First-principles data

[r2SCAN] Au6Pd4V5 in C2/m: density = 13.15 g/cm³, energy above competing phases = 17 meV/atom, cohesive energy = 4.24 eV/atom, states at Fermi level = 0.54 per eV per atom
[rev-vdW-DF2] Ge5Te6 in R-3m: density = 6.22 g/cm³, energy above competing phases = 16 meV/atom, states at Fermi level = 0.59 per eV per atom
[r2SCAN] IrBa3 in Pnma: density = 6.00 g/cm³, energy above competing phases = 87 meV/atom, cohesive energy = 3.45 eV/atom, states at Fermi level = 0.80 per eV per atom
[r2SCAN] TaTiSb in I4/mmm: density = 10.02 g/cm³, cohesive energy = 5.23 eV/atom, states at Fermi level = 0.552 per eV per atom
[r2SCAN+rVV10] digallium trisulfide (Ga2S3) in I-4: density = 3.47 g/cm³, energy above competing phases = 13 meV/atom, cohesive energy = 3.86 eV/atom [experiment: Ga2S3 (Cc): cohesive energy 3.92 eV per atom (heats of formation); Ga2S3 (α): density 3.65 g/cm³]
[r2SCAN] Zr16Si4C5N15 in P3m1: density = 6.46 g/cm³, energy above competing phases = 38 meV/atom, cohesive energy = 7.03 eV/atom, states at Fermi level = 0.12 per eV per atom
[r2SCAN] Pd2EuSb2 in P4/nmm: density = 8.81 g/cm³
[r2SCAN] SnSc2B2 in P-6m2, no spin: density = 5.10 g/cm³, cohesive energy = 5.49 eV/atom, states at Fermi level = 0.607 per eV per atom
[r2SCAN] Hf3TaAl2C2 in P3m1: density = 10.39 g/cm³, energy above competing phases = 38 meV/atom, cohesive energy = 6.91 eV/atom, states at Fermi level = 0.31 per eV per atom
[PBEsol] AgTa3O8 in P-1: density = 7.70 g/cm³, energy above competing phases = 21 meV/atom
[r2SCAN+D3(BJ)] ZrHfS4 in P-3m1, 2 + 2 superlattice: density = 4.909 g/cm³, mean distance to the nearest neighbour = 2.548 Å, lattice constant a = 3.645 Å, lattice constant c = 23.40 Å, mean distance from Hf to its 6 nearest neighbours = 2.540 Å, mean distance from Zr to its 6 nearest neighbours = 2.557 Å
[r2SCAN+U] La2Gd2Cu2ZrTiO12 in P21: density = 6.98 g/cm³
[r2SCAN+rVV10] glassy S-As-In (27 at.% As and 15 at.% In, balance S) (remark: a learned potential made the glass): density = 3.68 g/cm³
[r2SCAN] Y3O2 in R-3m: density = 5.518 g/cm³, mean distance to the nearest neighbour = 2.441 Å, lattice constant a = 3.496 Å, lattice constant c = 25.47 Å, mean distance from the O site to its 6 nearest neighbours = 2.464 Å
[r2SCAN+rVV10] Bi16Al31AuSb16 in C2: density = 5.38 g/cm³, energy above competing phases = 61 meV/atom, cohesive energy = 3.29 eV/atom, states at Fermi level = 0.22 per eV per atom
[r2SCAN+U] InAl2TiO6 in R32: density = 4.36 g/cm³, energy above competing phases = 49 meV/atom
[r2SCAN+rVV10] glassy hafnium aluminum silicon oxide (Al/(Hf+Al+Si) = 0.33, Si/(Hf+Al+Si) = 0.12) (remark: a learned potential made the glass): density = 6.790 g/cm³, Young's modulus = 132.766 GPa, mean coordination of the cations = 5.413, mean bond length = 1.976 Å, formation energy = -3.451 eV/atom
[r2SCAN+U] MoSbO4 in Pna2_1: density = 5.77 g/cm³, energy above competing phases = 41 meV/atom
[r2SCAN+rVV10] glassy Ge-Te-Se (32 at.% Te and 28 at.% Se, balance Ge) (remark: a learned potential made the glass): density = 4.982 g/cm³, Young's modulus = 23.355 GPa, mean coordination = 2.790, mean bond length = 2.553 Å, formation energy = -0.049 eV/atom
[r2SCAN+rVV10] lithium astatide (LiAt) in Fm-3m: density = 6.14 g/cm³, energy above competing phases = -801 meV/atom
[r2SCAN+rVV10] glassy Te-Ge-Se (39 at.% Ge and 21 at.% Se, balance Te) (remark: a learned potential made the glass): density = 5.104 g/cm³, Young's modulus = 25.393 GPa, mean coordination = 2.777, mean bond length = 2.572 Å, formation energy = -0.028 eV/atom
[r2SCAN] SnB6 in P3m1: density = 3.82 g/cm³, energy above competing phases = 79 meV/atom, cohesive energy = 5.69 eV/atom, states at Fermi level = 0.06 per eV per atom
[a learned potential] glassy silicon scandium lanthanum oxide (Sc/(Si+Sc+La) = 0.27, La/(Si+Sc+La) = 0.23): density = 3.737 g/cm³, number density = 71.864 atoms/nm³, mean coordination of the cations = 5.234
[r2SCAN] Bi4Pd3Sr2 in I4/mmm: density = 9.11 g/cm³, energy above competing phases = -7 meV/atom, cohesive energy = 3.44 eV/atom, states at Fermi level = 0.38 per eV per atom